Simulation summary

We ran DFT (PBEsol) on Pd2In3 (P-3m1) and found that its cell volume (5 atoms) is 97.76 Å³.
When CaMg2PAs (P3m1) is calculated with r2SCAN meta-GGA, the volume of the conventional unit cell (5 atoms) is 112.0 Å³.